DFT results

Task: estimate the MACE-MPA-0 (machine-learned potential) result for HfTiNS (R3m).
Answer: volume of the unit cell (hexagonal axes, 12 atoms) 159.1 Å³ and volume per atom 13.26 Å³

Q: What does DFT-PBEsol give for PdAu6 (R-3m)?
A: The volume of the unit cell (hexagonal axes, Z = 3) is 350.5 Å³.

Task: estimate the DFT (r2SCAN) result for CaSO4 (I-42m).
Answer: volume of the unit cell 150.2 Å³ and number of formula units Z 2

Task: estimate the DFT-PBEsol result for Mg3CdTa2Pd18 (I4mm).
Answer: volume of the unit cell (48 atoms) 721.9 Å³

Q: What does PET-MAD-S 1.6 (machine-learned potential) give for Ca3SnPb2Se6 (C2/m)?
A: The volume of the unit cell is 663.1 Å³, the number of formula units Z is 2 and the volume per atom is 27.63 Å³.

Task: estimate the N12 result for Sn3Si2 (R3m).
Answer: volume of the unit cell (hexagonal axes, 30 atoms) 844.9 Å³ and volume per atom 28.16 Å³

Q: What does DFT (r2SCAN) give for RbNa2B6O10Br (Pnma)?
A: The volume of the unit cell (Z = 4) is 1030 Å³.

Q: What does DFT (r2SCAN) give for YAg3Se3 (R-3)?
A: The volume of the unit cell (hexagonal axes, Z = 6) is 999.2 Å³ and the volume per atom is 23.79 Å³.

Q: What does hybrid DFT (HSE06) give for KNaN2Cl (C2/m)?
A: The volume of the unit cell (20 atoms) is 413.3 Å³.

Q: What does DFT-PBEsol give for BiRuO3 (R3c)?
A: The volume of the unit cell (hexagonal axes, Z = 6) is 353.6 Å³.

Q: What does DFT (r2SCAN) give for Na3DyTm2S6 (C2/m)?
A: The volume of the unit cell (Z = 2) is 530.9 Å³.

Q: What does r2SCAN+U give for Sr2CrVO6 (Fm-3m)?
A: The volume of the unit cell (40 atoms) is 452.8 Å³ and the volume per atom is 11.32 Å³.

Q: What does hybrid DFT (HSE06) give for BaTaO3 (Pm-3m)?
A: The volume of the unit cell (Z = 1) is 67.97 Å³ and the volume per atom is 13.59 Å³.

Q: What does AM05 give for Ta3B4 (Immm)?
A: The volume of the unit cell (14 atoms) is 142.4 Å³.

Q: What does DFT-PBEsol give for MgLa2SiO6 (I4/m)?
A: The volume of the unit cell is 218.9 Å³, the number of formula units Z is 2 and the volume per atom is 10.95 Å³.

Task: estimate the DFT-PBEsol result for In(OH)3 (indium(III) hydroxide) (Cc).
Answer: volume of the unit cell (28 atoms) 237.4 Å³ and volume per atom 8.480 Å³